DFT results

Within r²SCAN, CoThSiC [P4/nmm, tetragonal] is found to have a band centre from the Fermi level (filled shells, Si 3p) of -3.99 eV, an electrons per atom (filled shells, C 2p) of 3.2 and a band centre from the Fermi level (filled shells, C 2p) of -2.55 eV.